Simulation summary

[GGA-PBEsol] Ge5SSe3Te (R3m), at 3 GPa: lowest zone-centre optic mode frequency (negative when imaginary) = 47.49 cm⁻¹
[GGA-PBEsol] Mn2CoZn (P4mm), +1.5% biaxial strain in the (100) plane (remark: doubtful): lowest zone-centre optic mode frequency (negative when imaginary) = 160.0 cm⁻¹